Computed values

According to r2SCAN with HSE06's opening, a-SiO$_2$/largely crystalline HfO$_2$ with a mixed LaO_x–TmO_x layer (50% La, 50% Tm) (remark: a learned potential made the glass; 4f levels left out) has a computed band gap E$_g$ of the slab of 5.004 eV.
At the r2SCAN with HSE06's opening level, amorphous SiO2/largely crystalline HfO2 with an oxide layer of 50% La and 50% Zr, at 3.6×10¹⁴ cations/cm² (remark: a learned potential made the glass; this method failed its lab check) shows a computed band gap E$_g$ of the slab of 5.043 eV.
At the r2SCAN with HSE06's opening level, amorphous SiO2/largely crystalline HfO2 with an oxide layer of 75% Lu and 25% Ba (remark: a learned potential made the glass) shows a computed band gap E$_g$ of the slab of 4.960 eV.